Y8Ti4Sn3GeO28 [P2/m]; r2SCANh; calculated band gap including spin-orbit coupling 4.32 eV; density 5.63 g cm⁻³; energy relative to the most stable decomposition products 8 meV atom⁻¹